DFT results

* orthorhombic CuCrHfS₄ [Imma]: r2SCAN shifted to the HSE06 gap calculated E_onset − Eg 0.06 eV, absorption threshold for vertical transitions at α = 10 μm⁻¹ 2.13 eV, optical absorption coefficient for vertical transitions at a wavelength of 589 nm 9.5 per μm, maximum theoretical PV efficiency for a 0.5-micrometer-thick absorber (direct absorption only) 30.7 %